Simulation summary

crystal	space group	method	ΔE_f [eV atom⁻¹]
tetragonal Cu2La2S5	P4_2/m	HSE06	-1.34
monoclinic O7Tl2W2	P2_1/c	r²SCAN	-2.00
triclinic C8H6ClF3N2O4	P-1	r2SCAN+rVV10	-0.40
rhombohedral B3Cr	R-3m	RPA@r2SCAN	-0.22